ScDySb₂ in R-3m by r²SCAN -> ΔH_f -1.24 eV per atom
VFe₈Mn₇La₈Ca₈O₄₈ in P1 by r2SCAN+U -> ΔH_f -2.74 eV per atom
MnNiNaTe₃ in P2₁/m by r²SCAN -> ΔH_f -0.49 eV per atom
ScZr2HgN in P4/mmm by r²SCAN -> ΔH_f -1.06 eV per atom